## Ba(PF₆)Cl (R3m)
r2SCAN results
E_hull: 5 meV per atom
cohesion energy: 4.43 eV atom⁻¹
mass per unit volume: 3.26 g/cc

## copper indium telluride (I4̄2d)
LDA results
enthalpy of formation: -0.21 eV atom⁻¹
lab value: formation enthalpy = -107.1 kJ/mol

## La2Hf2O5S2 (I4/mmm)
r2SCAN results
average frequency weighted by the La partial VDOS: 133 cm^-1
average frequency weighted by the Hf partial VDOS: 169 cm^-1
average frequency weighted by the O partial VDOS: 407 cm^-1
average frequency weighted by the S partial VDOS: 234 cm^-1

## CdSnP₂ (101)/AgAlSe₂ (101) heterojunction
r²SCAN+rVV10 with dielectric-dependent hybrid r²SCAN band edges results
remark: this method missed its lab check
Ec(CdSnP₂) - Ec(AgAlSe₂): -1.00 eV

## ZnGeP₂ (110)/GaP (110) heterojunction
r²SCAN+rVV10 with HSE06 band edges results
Ev(ZnGeP₂) - Ev(GaP): 0.104 eV
Ec(ZnGeP₂) - Ec(GaP): -0.241 eV

## bismuth dioxide (C2/c), (201̄) slab, terminated by half a layer of Bi over 2 O
r2SCAN results
energy of occupied surface states above the valence band maximum: 0.76 eV
average surface stress (fxx + fyy)/2 (positive in tension): 0.2 N/m

## CeFe₄Sb₁₂ skutterudite
r2SCAN results
enthalpy of formation: -0.12 eV atom⁻¹

## Sr2Te3O8 (C2/c)
r2SCAN results
enthalpy of formation: -1.86 eV atom⁻¹

## Cu2Ga2TeS3 (C2), interstitial H
r²SCAN with HSE06 band edges results
remark: further charges may be stable
ZPL (h⁺ capture at q = -1): 0.96 eV
relaxation energy E_rel (hole capture, initial charge -1): 0.14 eV
⟨ħω⟩ (h⁺ capture, initial q = -1): 86 meV
classical energy barrier for hole capture by multiphonon emission at charge -1: 1.22 eV
emission maximum assuming radiative hole capture by a center of charge -1: 0.82 eV
free-to-bound emission linewidth at 300 K (hole capture in charge state -1): 0.27 eV

## Ca3ScAlSiS8 (P21/m)
r2SCAN results
modulus of rigidity (G): 23 GPa
Young's modulus: 61 GPa

## Heusler MnIr₂Al (Fm3̄m)
HSE06 results
wavenumber of the lowest-lying optical phonon at the Brillouin zone centre (negative if imaginary): 160.3 cm^-1

## CaCu₂Ga₃ (P6/mmm)
PBEsol results
elastic modulus C33: 202.8 GPa
elastic modulus C44: 58.44 GPa
ν (Hill average): 0.235
polycrystalline longitudinal sound velocity: 5.005 km/s
transverse elastic wave velocity in the polycrystal: 2.945 km/s
Debye temperature ΘD from the average sound velocity: 382.7 K